Simulation summary

CdZnTeSe [R3m, No. 160] by r2SCAN+rVV10 → unit-cell volume (hexagonal axes) 338.9 Å³, number of formula units Z 3
K2MnSn3O8 [R3m, No. 160] by r2SCAN+U → conventional cell volume (hexagonal axes, 42 atoms) 685.9 Å³, volume per atom 16.33 Å³
In6GaNAs6 [R3m, No. 160] by PET-OMAD-S (machine-learned potential) → volume of the conventional unit cell (hexagonal axes) 1085 Å³, number of atoms in the cell 42
La2FeN3 [Immm, No. 71] by r2SCAN → unit cell volume 179.2 Å³, number of atoms in the cell 12
NbW3S6Se2 [Amm2, No. 38] by rVV10 → cell volume 470.0 Å³, number of formula units Z 2, volume per atom 19.58 Å³
CdTaS2 [P63/mmc, No. 194] by PBEsol → cell volume V 158.2 Å³, number of formula units Z 2, volume per atom 19.77 Å³
Lu2TaNbO8 [P-1, No. 2] by MACE-MPA-0 (machine-learned potential) → cell volume V (24 atoms) 290.0 Å³, volume per atom 12.08 Å³
C3H20N4Se10 [Fmm2] by SevenNet-l3i5+D3(BJ) (machine-learned potential) (remark: doubtful: it relaxed to a cell whose proportions differ from the given one's by over 8%) → cell volume V (Z = 4) 2276 Å³
MnFeTi2O6 [R3] by PBEsol (remark: not the ground state) → unit cell volume (hexagonal axes, 30 atoms) 309.7 Å³, volume per atom 10.32 Å³
Sr6As2PCl3 [C2/m, No. 12] by r2SCAN+rVV10 → volume of the unit cell 726.0 Å³, number of formula units Z 2, volume per atom 30.25 Å³
Ca2CrF8 [P-1] by r2SCAN+U → unit cell volume 142.6 Å³, number of atoms in the cell 11
Ca2ZnAsN [P21/m] by r2SCAN → volume of the conventional unit cell (10 atoms) 195.6 Å³
TaIr [Pnma, No. 62] by PBEsol → cell volume V (8 atoms) 127.1 Å³
Hg2Zn3STe4 [Cm] by PET-MAD-S 1.6 (machine-learned potential) → cell volume 585.6 Å³, number of atoms in the cell 20
BeThB2O6 [Pca21, No. 29] by r2SCAN → unit cell volume 348.4 Å³, number of formula units Z 4, volume per atom 8.710 Å³
2H-NbS2 [P63/mmc, No. 194] by HSE06+D3(BJ) → volume of the unit cell 106.0 Å³, number of atoms in the cell 6